DFT results

Within DFT (r2SCAN), tetragonal Hf-Ni-Cu compound Hf₂NiCu₃ [P4mm] is found to have a Fermi-level DOS including spin-orbit effects of 0.32 per eV per atom and a cohesive energy with SOC of 4.96 eV atom⁻¹.
Within DFT (r2SCAN), orthorhombic yttrium nickel silicide (YNi₃Si₂) [Cmmm] is found to have a room-temperature resistivity of 18 μΩ-cm.
Within DD-RSH-CAM, a vacancy on the Zn sublattice (V_Zn) in rhombohedral zinc gallium aluminum selenide (Zn₃GaAlSe₆) [R3] is found to have an ε(+3/+2) − Ev of 0.09 eV, an Ec − ε(+3/+2) of 3.03 eV, an ε(+2/0) − Ev of 0.39 eV, an Ec − ε(+2/0) of 2.73 eV, an ε(0/-1) − Ev of 1.25 eV and an Ec − ε(0/-1) of 1.87 eV.
cubic Li-Ir-Ag compound Li₂IrAg [Fm-3m] was studied in DFT (r2SCAN), where its shear modulus equals 33 GPa and its modulus of elasticity equals 87 GPa.
Within DFT (PBEsol), orthorhombic rubidium copper zirconium sulfide (RbCuZrS₃) [Cmcm] is found to have a volume of 22 Å³ per atom.
Within DFT (r2SCAN), rhombohedral barium lanthanum niobium oxide (Ba₂LaNbO₆) [R-3] (remark: without LO-TO splitting) is found to have an ω_max(Γ) of 765 cm-1.
Within DFT (r2SCAN), Y3Al4Si2 [P-62m] is found to have an avg. Im ε_inter for λ from 800 to 2500 nm of 33.
orthorhombic Ba-Au-Sn compound Ba₂AuSn₃ [Fmmm] was studied in DFT (r2SCAN), where its intraband plasma frequency equals 1.58 eV, its square root of the mean-square Fermi velocity equals 3.86 ×10⁵ m/s, its bulk resistivity × electron mean free path equals 83.5 ×10⁻¹⁶ Ω m², its smallest principal plasma frequency equals 1.04 eV, its maximum plasma frequency equals 1.95 eV and its electrical resistivity times electron mean free path (ρ·λ) for transport along the best axis equals 60.4 ×10⁻¹⁶ Ω m².
Within DFT (r2SCAN), LiMnO4 [Cmcm] (at 300 K) is found to have a 50% quantile of the κL-weighted phonon frequency distribution of 69 cm-1 and a 90% quantile of the κL-weighted phonon frequency distribution of 140 cm-1.
Within DFT (r2SCAN), orthorhombic Pt-Au-In compound PtAu₂In₆ [Immm] is found to have a width of the energy range where the principal components of Re ε differ in sign of 0.00 eV and an avg. Im ε_inter for λ from 800 to 2500 nm of 23.
triclinic NaEu(C₂O₄)(SO₃)·3H₂O [P-1] was studied in r²SCAN+rVV10, where its me* (16° from c*) equals 9.2 m₀ and its electron effective mass along an axis tilted 5 degrees from [1−10] equals 22 m₀.
tetragonal Sr₂SbCl [I4₁/amd] was studied in r²SCAN+rVV10, where its conduction-band effective mass parallel to the ab plane equals 0.42 m₀ and its electron effective mass along the c axis equals 0.36 m₀.